crystal	theory	remark	r2SCAN+U Boltzmann-transport phonon thermal conductivity anisotropy factor (highest/lowest direction) at T = 600 K	lowest directional κL at 600 K (r2SCAN+U, phonon BTE) [W/(m·K)]	average κ_lat (r2SCAN+U, 600 K) [W/(m·K)]
holmium orthoferrite (HoFeO3)	Boltzmann equation in r2SCAN+U	without scattering by spins	1.10	2.66	2.80